{"formula": "a-B30Mo70", "xc": "DFT-r2SCAN", "remark": "a learned potential made the glass", "Kubo-Greenwood resistivity at 300 K [μΩ cm]": 136}